Simulation summary

intermetallic Mo₃Mn (Cmmm); PBEsol; volume of the unit cell (8 atoms): 114.4 Å³